Task: estimate the DFT-r2SCAN result for Ni8SnGeSi6 [No. 38].
Answer: unit cell volume 391.5 Å³ and number of formula units Z 2

Q: What does DFT-HSE06 give for BaSr3Ti4O12 [No. 25]?
A: The conventional cell volume is 242.4 Å³, the number of formula units Z is 1 and the volume per atom is 12.12 Å³.

Q: What does DFT-r2SCAN give for ScZrNi4Al2 [P-6m2]?
A: The unit cell volume is 115.3 Å³ and the number of atoms in the cell is 8.

Q: What does DFT-PBEsol give for Sc2Au2Zn3 [No. 12]?
A: The unit cell volume (14 atoms) is 240.7 Å³.